Simulation summary

DFT (r2SCAN) run on SnSi7 (space group Amm2, #38) finished: unit cell volume = 347.8 Å³, number of formula units Z = 2
DFT (r2SCAN) run on Au2InGaTe4 (space group I-42m) finished: volume of the unit cell = 507.6 Å³, number of atoms in the cell = 16, volume per atom = 31.72 Å³